melt-quenched amorphous HfO2-SiO2 (molar ratio 72:28) / r²SCAN+rVV10 (remark: a learned potential made the glass; this method failed its lab check; its conductivities tend to be low) / Allen-Feldman thermal conductivity at 600 K: 0.825 W/mK
Zr3Pt12Ga in P4/mmm / r2SCAN meta-GGA / Fermi-level DOS including spin-orbit effects: 0.29 per eV per atom
Tl2UF6 in Immm / HSE06 hybrid DFT / max abs(m) in U atomic spheres: 1.69 Bohr magnetons
HgZn3STe3 in R3m / PET-OMAD-S+D3(BJ) (machine-learned potential) / average volume per atom: 26.2 Å³/atom